Computed values

Ti2PdAl3 (space group P63/mmc) by r2SCAN -> Drude plasma frequency 2.58 eV, root mean square (RMS) electron velocity on the Fermi surface 2.75 ×10⁵ m/s, ρ0 × λ 22.6 ×10⁻¹⁶ Ω m², lowest plasma frequency ωp 2.21 eV, highest plasma frequency ωp in any direction 3.18 eV, ρλ product along the best axis 16.1 ×10⁻¹⁶ Ω m²
Ca2PdPt3Zn4 (space group P-4m2) by r2SCAN -> Drude plasma frequency 4.24 eV, root mean square (RMS) electron velocity on the Fermi surface 6.29 ×10⁵ m/s, ρ0 × λ 19.1 ×10⁻¹⁶ Ω m², lowest plasma frequency ωp 3.75 eV, highest plasma frequency ωp in any direction 4.46 eV, ρλ product along the best axis 17.4 ×10⁻¹⁶ Ω m²
TlCuTe (space group P-6m2) by r²SCAN+rVV10 -> Drude plasma frequency 1.78 eV, root mean square (RMS) electron velocity on the Fermi surface 4.31 ×10⁵ m/s, ρ0 × λ 76.7 ×10⁻¹⁶ Ω m², lowest plasma frequency ωp 1.36 eV, highest plasma frequency ωp in any direction 1.96 eV, ρλ product along the best axis 59.0 ×10⁻¹⁶ Ω m²
CoCr3(PO4)6 (space group P1) by r²SCAN+U -> Drude plasma frequency 0.42 eV, root mean square (RMS) electron velocity on the Fermi surface 0.64 ×10⁵ m/s, ρ0 × λ 198 ×10⁻¹⁶ Ω m², lowest plasma frequency ωp 0.28 eV, highest plasma frequency ωp in any direction 0.55 eV, ρλ product along the best axis 124 ×10⁻¹⁶ Ω m²
HfCuP2 (space group P4/nmm) by r2SCAN -> Drude plasma frequency 5.02 eV, root mean square (RMS) electron velocity on the Fermi surface 6.90 ×10⁵ m/s, ρ0 × λ 14.5 ×10⁻¹⁶ Ω m², lowest plasma frequency ωp 2.89 eV, highest plasma frequency ωp in any direction 5.80 eV, ρλ product along the best axis 11.0 ×10⁻¹⁶ Ω m²
Tl4Br3F2 (space group C2/m) by r²SCAN+rVV10 -> Drude plasma frequency 1.70 eV, root mean square (RMS) electron velocity on the Fermi surface 2.70 ×10⁵ m/s, ρ0 × λ 48.0 ×10⁻¹⁶ Ω m², lowest plasma frequency ωp 0.63 eV, highest plasma frequency ωp in any direction 2.48 eV, ρλ product along the best axis 24.2 ×10⁻¹⁶ Ω m²
MoRh5In4 (space group P4/mmm) by r2SCAN -> Drude plasma frequency 4.75 eV, root mean square (RMS) electron velocity on the Fermi surface 5.57 ×10⁵ m/s, ρ0 × λ 13.4 ×10⁻¹⁶ Ω m², lowest plasma frequency ωp 4.69 eV, highest plasma frequency ωp in any direction 4.87 eV, ρλ product along the best axis 13.1 ×10⁻¹⁶ Ω m²
Mg6Co16Si7 (space group Fm-3m) by r2SCAN -> Drude plasma frequency 1.30 eV, root mean square (RMS) electron velocity on the Fermi surface 1.12 ×10⁵ m/s, ρ0 × λ 36.1 ×10⁻¹⁶ Ω m²